DFT results

At the r²SCAN+rVV10 with HSE06 band edges level, hexagonal Ta$_{4}$AlC$_{3}$(0001)/cubic GaP(110) (remark: this method failed a lab check: a barrier's change between two metals on one substrate) shows an n-type barrier height of 0.793 eV and a p-type barrier height of 1.42 eV.
At the r²SCAN+rVV10 level, rubidium manganese neptunium telluride (Rb$_{3}$MnNp$_{2}$Te$_{6}$) in C2/m shows a nearest-neighbour bond length d(Mn–Te) of 2.99 angstrom, a nearest-neighbour bond length d(Np–Te) of 3.12 angstrom and a nearest-neighbour bond length d(Rb–Te) of 3.60 angstrom.
At the DFT-r2SCAN level, calcium hafnium sulfide (Ca$_{2}$Hf$_{3}$S$_{8}$) in C2/m shows a first moment of the normalized calcium partial phonon density of states of 168 cm^-1, a first moment of the normalized hafnium partial phonon density of states of 111 cm^-1 and a first moment of the normalized sulfur partial phonon density of states of 243 cm^-1.
At the rVV10 level, Ga2TeSe in P-6m2 (+2.4% uniaxial strain along [11-20], other dimensions held) shows a lowest zone-center optical phonon frequency (negative if imaginary) of 17.88 cm^-1.
At the r²SCAN+rVV10 level, the (10-3) face of K$_{2}$NdP$_{2}$S$_{7}$ in P2$_{1}$/c (a half layer of S termination above a half layer of K$_{4}$S$_{8}$, a half layer of S and P) shows a surface energy per unit area of 0.3 J/m2.
At the DFT-r2SCAN level, Li13P4N10Cl3 in Fm-3m (remark: has imaginary modes) shows an optical permittivity ε$_{opt}$ of 3.37, a RI of 1.84, a birefringence of 0.000, a below-bandgap Fresnel reflectance of 0.087, a clamped-ion polarisability of 35.0 Å³ per formula unit and a highest infrared-active longitudinal optical mode frequency of 1152 cm^-1.
At the r²SCAN+rVV10 with HSE06 band edges level, the rock-salt MgO(100)/tetragonal CdZnTe$_{2}$(100) [zincblende (110)] interface, fit 2 shows a ΔE$_{v}$ (MgO relative to CdZnTe$_{2}$) of -1.05 eV and a ΔE$_{c}$ (MgO relative to CdZnTe$_{2}$) of 4.11 eV.
At the r²SCAN+rVV10 with HSE06 band edges level, fcc Au(111)/rhombohedral Al$_{6}$Ge$_{5}$(10-11) (remark: this method failed a lab check: a barrier's change between two metals on one substrate) shows an n-type barrier height of 0.462 eV and a p-type barrier height of 0.345 eV.
At the r²SCAN+U level, KFeHBP$_{2}$O$_{9}$ in P-1 shows a compression modulus of 68 GPa.
According to r²SCAN+rVV10, La2Br5 in P21/m has a constant-volume specific heat (Cv, 298 K) of 0.251 kJ/(kg K).
At the r²SCAN+rVV10 level, Sc5Sb4Te in Immm shows a ħω_p (intraband, unscreened) of 3.09 eV, a smallest principal Drude plasma energy ħω_p of 2.90 eV, a lowest plasmon frequency of 15.94 eV, a solar absorptance of an opaque sample of 58 %, a visible light transmittance of a 10 nm film of 30 % and a bandwidth of hyperbolic dispersion of 0.00 eV.
According to DFT-r2SCAN, scandium rhodium silicide (Sc$_{6}$Rh$_{5}$Si) in Cmmm has a real part ε$_{1}$ of the complex permittivity for 633 nm light of -4.2 and an ε″(633 nm) of 8.4.
At the DFT-r2SCAN level, LAMOX in P1 shows a first-order pressure coefficient of the electronic gap of 5.4 meV/GPa, a calculated bandgap volume deformation potential α$_{V}$ of -0.44 eV, a calculated direct-gap volume deformation potential a$_{V}$ of -0.44 eV and an inverse volume compressibility of 82.5 GPa.
According to DFT-HSE06, H$_\text{i}$ in amorphous GaO (atomic ratio Ga:O = 40:60) (mean over sites, Fermi level at the valence band's top, against H2 molecules) (remark: this method failed its lab check; a learned potential made the glass) has a defect formation enthalpy in charge state +1 of -3.37 eV and a defect formation enthalpy in charge state -1 of 4.38 eV.
According to DFT-PBEsol, Cs3Li3As2 in R-3m (remark: doubtful) has a reciprocal of the direction-averaged inverse hole effective mass of 1.797 mₑ.
According to r²SCAN+U, palladium chromium tantalum oxide (PdCrTaO$_{6}$) in P4$_{2}$nm has a formation energy from the elements of -2.1 eV atom⁻¹.